Calculations on BaAgP (space group P63/mmc) with PBEsol, with HSE06's band energies yield an acoustic-phonon resistivity share ρ_ac/ρ for electrons (nearest 5%) of 10 %, an electron transport relaxation time τ_e of 28 fs, a μ_n from full matrix elements, maximum over axes of 120 cm²/Vs, a magnitude of the Seebeck coefficient at an electron concentration of 10¹⁸ cm⁻³ in that model of 470 μV/K, an n-type density-of-states effective mass from HSE06 bands of 1.08 m_0 and a μ_e ⊥ c (tetragonal, trigonal or hexagonal) of 120 cm²/Vs.
Calculations on Zn4OSe3 (space group P-43m) with PBEsol, with HSE06's band energies yield an acoustic-phonon resistivity share ρ_ac/ρ for electrons (nearest 5%) of 0.00 %, an electron transport relaxation time τ_e of 91 fs, a μ_n from full matrix elements, maximum over axes of 1000 cm²/Vs, a magnitude of the Seebeck coefficient at an electron concentration of 10¹⁸ cm⁻³ in that model of 210 μV/K, an n-type density-of-states effective mass from HSE06 bands of 0.15 m_0 and an electron mobility weighted by the density-of-states effective mass to the power 3/2 of 56 cm²/Vs.
Calculations on LiPN2 (space group I-42d, No. 122) with PBEsol, with HSE06's band energies yield an acoustic-phonon resistivity share ρ_ac/ρ for electrons (nearest 5%) of 15 %, an electron transport relaxation time τ_e of 75 fs, a μ_n from full matrix elements, maximum over axes of 310 cm²/Vs, a magnitude of the Seebeck coefficient at an electron concentration of 10¹⁸ cm⁻³ in that model of 340 μV/K, an n-type density-of-states effective mass from HSE06 bands of 0.44 m_0 and a μ_e ⊥ c (tetragonal, trigonal or hexagonal) of 300 cm²/Vs.
Calculations on BSe (space group P-3m1, No. 164) (carriers: electrons) with PBEsol, with HSE06's band energies yield an acoustic-phonon resistivity share ρ_ac/ρ for electrons (nearest 5%) of 45 % and an n-type density-of-states effective mass from HSE06 bands of 1.51 m_0.